Simulation summary

## SrRuRhP2 (space group I-4m2)
AM05 results
unit cell volume (Z = 2): 179.7 Å³

## Mn3GaH (space group P4mm, #99)
r²SCAN results
volume of the unit cell (Z = 1): 56.15 Å³

## AlP (space group P42/mnm)
PBEsol results
unit cell volume (Z = 4): 171.5 Å³

## Cs4AsBr (space group C2/c)
r2SCAN+rVV10 results
unit cell volume: 1202 Å³
number of formula units Z: 4
volume per atom: 50.08 Å³

## chalcopyrite CdSiAs2 (space group I-42d)
r²SCAN results
unit cell volume: 383.0 Å³
number of atoms in the cell: 16

## Mg2CdO3 (space group Immm, #71)
r²SCAN results
unit cell volume (Z = 2): 145.9 Å³
volume per atom: 12.16 Å³

## Zr3Ni2IrZn3 (space group P-62m, #189)
r²SCAN results
unit cell volume (9 atoms): 142.9 Å³

## Sc7Zr8Al5 (space group P4/m, #83)
r²SCAN results
unit cell volume: 422.6 Å³
number of formula units Z: 1
volume per atom: 21.13 Å³

## ordered Hf0.5Zr0.5O2 (space group P2_1/m, #11)
PBE results
cell volume (12 atoms): 137.3 Å³
volume per atom: 11.44 Å³

## Ni3TeO6 (space group R3, #146)
PBEsol results
unit cell volume (hexagonal axes, Z = 3): 305.8 Å³

## Ta2Nb2CN (space group P3m1, #156)
MS-PBEl results
unit cell volume: 82.08 Å³
number of atoms in the cell: 6
volume per atom: 13.68 Å³

## PrFe3Ge2 (space group P6/mmm, #191)
PBE results
volume of the unit cell (Z = 1): 95.94 Å³